First-principles data

formula & functional & work per unit area to separate the interface into two free surfaces [J/m^2] & shortest interatomic distance across the interface [Å] & V$_{CPD}$ [eV] \\
\hline
In (101) (I4/mmm) grown on YP (100) (Fm-3m) & r²SCAN+rVV10 & 0.919 & 2.71 & -0.00433 \\